{"formula": "Mn2AlSi2", "sg": "C2/m", "xc": "r²SCAN", "cell volume V [Å³]": 130.7, "number of formula units Z": 2}